{"formula": "Co(NH3)2Cl2", "sg": "C2/m, No. 12", "xc": "r2SCAN+U+rVV10", "G [GPa]": 12.1, "Young modulus [GPa]": 31.7, "Poisson ratio": 0.31, "mass per unit volume [g cm⁻³]": 2.33, "bulk modulus (K) [GPa]": 26.8, "elastic anisotropy (universal index)": 0.71, "experimental value": "Co(NH3)2Cl2 (β): density = 2.073 g/cm³"}
{"formula": "La-Ag-Al compound LaAg7Al5", "sg": "Imm2, No. 44", "xc": "r²SCAN", "G [GPa]": 39.3, "Young modulus [GPa]": 104, "Poisson ratio": 0.32, "mass per unit volume [g cm⁻³]": 7.32, "bulk modulus (K) [GPa]": 96.2, "elastic anisotropy (universal index)": 0.51}
{"formula": "Mg2Cr2O7 (magnesium chromium oxide)", "sg": "C2/m, No. 12", "xc": "r2SCAN+U", "G [GPa]": 55.6, "Young modulus [GPa]": 145, "Poisson ratio": 0.31, "mass per unit volume [g cm⁻³]": 3.41, "bulk modulus (K) [GPa]": 125, "elastic anisotropy (universal index)": 0.30}
{"formula": "Lu6WO12 (lutetium tungsten oxide)", "sg": "R-3, No. 148", "xc": "r²SCAN", "G [GPa]": 75.4, "Young modulus [GPa]": 196, "Poisson ratio": 0.30, "mass per unit volume [g cm⁻³]": 9.76, "bulk modulus (K) [GPa]": 165, "elastic anisotropy (universal index)": 0.37}